Calculated properties

formula & space group & functional & remark & result \\
\hline
AlGa$_{2}$PAs$_{2}$ & I$\bar{4}$m2, tetragonal & PET-OMat-S+D3(BJ) (machine-learned potential) & - & cell volume 263.0 Å³; number of formula units Z 2 \\
NaMn$_{5}$Al$_{4}$Si$_{5}$O$_{20}$(AsO$_{4}$) & I$\bar{4}$c2, tetragonal & r2SCAN+U & - & cell volume 1592 Å³; number of atoms in the cell 160; volume per atom 9.950 Å³ \\
Zr$_{8}$AlIn$_{3}$ & Imm2, orthorhombic & r²SCAN & - & cell volume 526.3 Å³; number of formula units Z 2 \\
Ge$_{2}$Si & P3m1, trigonal & GGA-PBE & - & cell volume (Z = 4) 271.9 Å³; volume per atom 22.66 Å³ \\
Na$_{5}$Ga$_{2}$ & R$\bar{3}$m, rhombohedral & r²SCAN & - & cell volume (hexagonal axes) 532.6 Å³; number of atoms in the cell 21 \\
Ba$_{4}$Te$_{3}$Se & Pm$\bar{3}$m, cubic & GGA-PBEsol & - & cell volume 322.3 Å³; number of atoms in the cell 8 \\
Co3Ga2Ge & Cmmm & r²SCAN & - & cell volume 140.5 Å³; number of atoms in the cell 12 \\
Rh4NiIrAl6 & I4/mmm & HSE & - & cell volume (Z = 2) 311.2 Å³; volume per atom 12.97 Å³ \\
V$_{2}$PdAg & C2/m, monoclinic & MACE-MPA-0 (machine-learned potential) & - & cell volume 119.4 Å³; number of formula units Z 2 \\
Ga$_{5}$N$_{4}$P & I$\bar{4}$m2, tetragonal & r²SCAN & - & cell volume 258.5 Å³; number of formula units Z 2 \\
CsCl-type RbBr & - & GGA-PBEsol & - & cell volume 67.57 Å³; number of formula units Z 1 \\
CuBe2AlO4 & P-3m1 & r²SCAN & - & cell volume 66.32 Å³; number of formula units Z 1 \\
BaNi$_{2}$InSn & P4/nmm, tetragonal & r²SCAN & - & cell volume (Z = 2) 222.7 Å³ \\
B19 VPt & - & GGA-PBEsol & - & cell volume 55.13 Å³; number of atoms in the cell 4; volume per atom 13.78 Å³ \\
Sc$_{4}$Ir$_{2}$Pd & R$\bar{3}$m, rhombohedral & r²SCAN & - & cell volume (hexagonal axes) 395.9 Å³; number of formula units Z 3; volume per atom 18.85 Å³ \\
GaBNP & P3m1 & BLYP & - & cell volume (Z = 1) 49.93 Å³; volume per atom 12.48 Å³ \\
tetragonal BiOCl & - & PBE+D3(BJ) & - & cell volume 111.9 Å³; number of formula units Z 2 \\
BaCo$_{4}$O$_{8}$ & R$\bar{3}$, rhombohedral & r2SCAN+U & - & cell volume (hexagonal axes) 467.2 Å³; number of formula units Z 3 \\
Sc$_{4}$BiS$_{2}$ & Cmcm, orthorhombic & r²SCAN & - & cell volume (Z = 4) 583.8 Å³ \\
pyrochlore Pt$_{2}$In$_{2}$O$_{7}$ & - & r²SCAN & - & cell volume 997.9 Å³; number of formula units Z 8 \\
PtO(OH) & Pmn2$_{1}$, orthorhombic & HSE & - & cell volume (8 atoms) 76.64 Å³ \\
Sc$_{4}$Se$_{3}$SCl$_{4}$ & Fmm2, orthorhombic & rVV10 & - & cell volume (48 atoms) 1179 Å³; volume per atom 24.57 Å³ \\
C12H4N2O2 & P-1 & r2SCAN+D3(BJ) & - & cell volume 433.6 Å³; number of atoms in the cell 40; volume per atom 10.84 Å³ \\
ScLaBiFeO$_{6}$ & R3, rhombohedral & GGA-PBEsol & not the ground state & cell volume (hexagonal axes) 382.7 Å³; number of formula units Z 3 \\